Calculated properties

Compound	Space group	Theory	Result
triclinic Y₁₀CsC₄I₁₈	P-1, #2	r2SCAN+rVV10 shifted to the HSE06 gap	α_direct at λ = 589 nm 1.4 per μm
cubic HgLu₂S₄	Fd-3m, #227	r2SCAN shifted to the HSE06 gap	α_direct at λ = 589 nm 2.9 per μm; ideal solar cell efficiency for a 0.5 μm thick absorber with direct absorption only 30.1 %
cubic BiK₃	-	r2SCAN shifted to the HSE06 gap with spin–orbit coupling	α_direct at λ = 589 nm 23 per μm; ideal solar cell efficiency for a 0.5 μm thick absorber with direct absorption only 8.1 %
Zr3Ni3Bi4	I-43d	r2SCAN shifted to the HSE06 gap	α_direct at λ = 589 nm 85 per μm; ideal solar cell efficiency for a 0.5 μm thick absorber with direct absorption only 16.4 %
cubic UCeTl₂O₆	Fm-3m, #225	r2SCAN shifted to the HSE06 gap	α_direct at λ = 589 nm 0.00 per μm; ideal solar cell efficiency for a 0.5 μm thick absorber with direct absorption only 4.5 %
cubic AuBa₂P	Fm-3m, #225	r2SCAN+rVV10 shifted to the HSE06 gap	α_direct at λ = 589 nm 46 per μm; ideal solar cell efficiency for a 0.5 μm thick absorber with direct absorption only 24.1 %
cubic Bi₃Ra₄LiO₁₂	Im-3m, #229	r2SCAN shifted to the HSE06 gap	α_direct at λ = 589 nm 0.88 per μm; ideal solar cell efficiency for a 0.5 μm thick absorber with direct absorption only 17.2 %